Calculated properties

| compound | space group | case | theory | calculated band gap E_g [eV] | observed |
|---|---|---|---|---|---|
| RaAgAmS3 | C2/m | - | HSE | 1.27 | - |
| InGa3Al3As7 | R3m | -2.25% biaxial (0001) strain at constant perpendicular cell length | HSE | 1.38 | - |
| CuAlTe2 | I-42d | - | DD-RSH-CAM | 2.43 | band gap 2.06 eV (approximate) |
| SrPb2Te3 | Immm | - | DD-PBE0 | 1.60 | - |